When rhombohedral HgCd<sub>3</sub>Se<sub>8</sub> [R-3] (temperature: 600, bands: hse06, carriers: electrons, doping: 19) is calculated with AMSET without the carriers' screening of phonons (r2SCAN's bands fitted to HSE06's, with spin-orbit coupling), the S (AMSET, n<sub>e</sub> = 10¹⁹ cm⁻³, T = 600 K) is -426 μV K⁻¹, the maximum n-type power factor at 600 K (AMSET) is 12.0 μW/(cm K²), the AMSET power factor at 600 K and optimal electron doping along the most favourable axis is 12.9 μW/(cm K²), the n-type power factor anisotropy at 600 K (AMSET, best-axis peak over worst-axis value at the same doping) is 1.3 and the peak n-type ZT at 600 K with an assumed lattice thermal conductivity is 0.52.